DFT results

[HSE06 with spin–orbit coupling] YAlC (Cmcm), n-type conduction: peak thermoelectric power factor per relaxation time at 300 K = 1.4 ×10¹⁰ W/(m K² s), peak thermoelectric power factor per relaxation time at 600 K = 3.8 ×10¹⁰ W/(m K² s), peak thermoelectric power factor per relaxation time at 900 K = 5.5 ×10¹⁰ W/(m K² s)
[r2SCAN meta-GGA] KCd2Zn2As2P (R-3m): atomic volume = 24 Å3/atom
[r2SCAN meta-GGA] Pb3Sn3SeS5 (Cm), +0.75% biaxial strain in the (100) plane: lowest zone-center optical phonon frequency (negative if imaginary) = 38.80 1/cm
[r2SCAN meta-GGA] Cd2Cu5S7 (R3m): electronic DOS in a window of about ±0.4 eV centered on the Fermi energy = 0.714 states/eV per atom